{"compound": "tetragonal Hg1 Ti1", "space_group": "#123", "system": "(110) facet", "method": "r²SCAN", "surface energy [J/m²]": 1.4}
{"compound": "tetragonal Ga1 Pd6 Sb1", "space_group": "#123", "system": "(111) facet", "method": "r²SCAN", "surface energy [J/m²]": 1.4}
{"compound": "orthorhombic Co2 Hf5 Te2", "space_group": "#63", "system": "(001) facet, NSP calculation", "method": "r2SCAN+rVV10", "surface energy [J/m²]": 0.9}
{"compound": "rhombohedral Cl6 Fr4 Mn1", "space_group": "#167", "system": "(10-11) facet, NSP calculation", "method": "r2SCAN+U+rVV10", "surface energy [J/m²]": 0.3}